compound	space group	system	functional	remark	result
Cs3Ag2HgF9	P-3m1	-	DFT (r2SCAN)	-	d_NN(Ag–F) 2.21 angstrom; d_NN(Hg–F) 2.28 angstrom; d_NN(Cs–F) 3.15 angstrom
tetragonal Ca₄BiAsO	I4mm	at 600 K	DFT (r2SCAN)	-	phonon frequency below which 50% of the heat is carried for a grain size of 100 nm 54 1/cm; phonon frequency below which 90% of the heat is carried for a grain size of 100 nm 257 1/cm
triclinic SrY₂Si₃O₁₀	P-1	holes	r2SCAN + spin-orbit coupling	The holes are so heavy that they may hop rather than move in bands, which the calculation assumes	Seebeck coefficient at 300 K and a carrier concentration of 1e+18 cm⁻³ 718 μV K⁻¹; Seebeck coefficient at 300 K and a carrier concentration of 1e+19 cm⁻³ 519 μV K⁻¹; Seebeck coefficient at 300 K and a carrier concentration of 1e+20 cm⁻³ 320 μV K⁻¹; Seebeck coefficient at 300 K and a carrier concentration of 1e+21 cm⁻³ 121 μV K⁻¹
tetragonal ordered Ga₀.₅Al₀.₅P	P-4m2	-	DFT (r2SCAN)	-	P-site field-gradient asymmetry parameter 0.93